First-principles data

1. glassy Zn–Si–W–O (31.1 at.% Zn, 5.9 at.% Si, 5 at.% W and 58 at.% O): r2SCAN+rVV10 (remark: a learned potential made the glass) harmonic lattice specific heat CV at 100 K 0.217 kJ/(kg K), harmonic lattice specific heat CV at 150 K 0.306 kJ/(kg K), harmonic lattice specific heat CV at 200 K 0.374 kJ/(kg K), harmonic lattice specific heat CV at 250 K 0.424 kJ/(kg K), harmonic lattice specific heat CV at 300 K 0.463 kJ/(kg K), harmonic lattice specific heat CV at 400 K 0.514 kJ/(kg K)
2. glassy Al–La–O (31.2 at.% Al, 8.8 at.% La and 60 at.% O): r2SCAN+rVV10 (remark: a learned potential made the glass) harmonic lattice specific heat CV at 500 K 0.702 kJ/(kg K), harmonic lattice specific heat CV at 600 K 0.735 kJ/(kg K)
3. amorphous Hf31Zr29La21Nb19 oxide: r2SCAN+rVV10 (remark: a learned potential made the glass) harmonic lattice specific heat CV at 100 K 0.155 kJ/(kg K), harmonic lattice specific heat CV at 150 K 0.230 kJ/(kg K), harmonic lattice specific heat CV at 200 K 0.286 kJ/(kg K), harmonic lattice specific heat CV at 250 K 0.328 kJ/(kg K), harmonic lattice specific heat CV at 300 K 0.358 kJ/(kg K), harmonic lattice specific heat CV at 400 K 0.396 kJ/(kg K)
4. glassy SbTe (atomic ratio Sb:Te = 43:57): r2SCAN+rVV10 (remark: a learned potential made the glass) harmonic lattice specific heat CV at 500 K 0.198 kJ/(kg K), harmonic lattice specific heat CV at 600 K 0.198 kJ/(kg K)
5. glassy GeTeS (atomic ratio Ge:Te:S = 8:27:65): r2SCAN+rVV10 (remark: a learned potential made the glass) harmonic lattice specific heat CV at 500 K 0.394 kJ/(kg K), harmonic lattice specific heat CV at 600 K 0.398 kJ/(kg K)
6. glassy SiTe (atomic ratio Si:Te = 33:67): r2SCAN+rVV10 (remark: a learned potential made the glass) harmonic lattice specific heat CV at 500 K 0.255 kJ/(kg K), harmonic lattice specific heat CV at 600 K 0.258 kJ/(kg K)
7. glassy Li–Si–B–Al–O (15.2 at.% Li, 13 at.% Si, 11.7 at.% B, 3.5 at.% Al and 56.5 at.% O): r2SCAN+rVV10 (remark: a learned potential made the glass) harmonic lattice specific heat CV at 500 K 1.23 kJ/(kg K), harmonic lattice specific heat CV at 600 K 1.31 kJ/(kg K)
8. glassy GePSe (atomic ratio Ge:P:Se = 36:11:53): r2SCAN+rVV10 (remark: a learned potential made the glass) harmonic lattice specific heat CV at 500 K 0.341 kJ/(kg K), harmonic lattice specific heat CV at 600 K 0.343 kJ/(kg K)
9. amorphous Ge34Sb13Se30Te23: r2SCAN+rVV10 (remark: a learned potential made the glass) harmonic lattice specific heat CV at 100 K 0.201 kJ/(kg K), harmonic lattice specific heat CV at 150 K 0.231 kJ/(kg K), harmonic lattice specific heat CV at 200 K 0.245 kJ/(kg K), harmonic lattice specific heat CV at 250 K 0.252 kJ/(kg K), harmonic lattice specific heat CV at 300 K 0.257 kJ/(kg K), harmonic lattice specific heat CV at 400 K 0.261 kJ/(kg K)